SiO2 (10-10) [P3_221] on a Ga2O3 (01-12) [R-3c] substrate; r2SCAN+rVV10; shortest distance across 1.64 Å
Nb (110) [Im-3m] on a ThNiSn (110) [F-43m] substrate; r2SCAN+rVV10; shortest distance across 2.58 Å; interface dipole 1.30 eV
In (001) [I4/mmm] on a ZnF2 (100) [P4_2/mnm] substrate; r2SCAN+rVV10; shortest distance across 2.45 Å; interface dipole -0.900 eV
TiRe (110) [Pm-3m] on an AgInSe2 (110) [I-42d] substrate; r2SCAN+rVV10; shortest distance across 2.46 Å; interface dipole 0.32 eV